Computed values

Crystal, Symmetry, Theory, Result
Nd5Si3N, P63/mcm, DFT-r2SCAN, cell volume V (18 atoms) 440.5 Å³
InCaSb, I4/mmm, r2SCAN+rVV10, conventional cell volume 340.3 Å³; number of formula units Z 4; volume per atom 28.36 Å³
FeMn, R-3m, MACE-MPA-0 (machine-learned potential), unit cell volume (hexagonal axes) 63.98 Å³; number of atoms in the cell 6; volume per atom 10.66 Å³
NaTi2O4, Fd-3m, WC, unit cell volume (Z = 8) 642.6 Å³; volume per atom 11.48 Å³
AlAgMgSb2, P3m1, DFT-r2SCAN, cell volume V (Z = 1) 123.5 Å³; volume per atom 24.69 Å³
Sn2LaKTe2O12, P312, DFT-r2SCAN, cell volume (Z = 1) 272.3 Å³
Ta3Ir4Pd, P4/mmm, DFT-r2SCAN, conventional cell volume (8 atoms) 123.2 Å³; volume per atom 15.40 Å³
Mn4CP, I422, DFT-PBEsol, unit cell volume 112.6 Å³; number of formula units Z 2
TaAuPtPd, I-4m2, DFT-PBEsol, cell volume (8 atoms) 125.0 Å³; volume per atom 15.63 Å³
Ta2TiHfGe2, P4mm, DFT-HSE06, cell volume (6 atoms) 105.8 Å³
AlCu2Ni, P4/mmm, vdW-DF3-opt1, unit cell volume (Z = 1) 46.24 Å³
D022 Pd3Ta, I4/mmm, DFT-HSE06, unit-cell volume (8 atoms) 120.8 Å³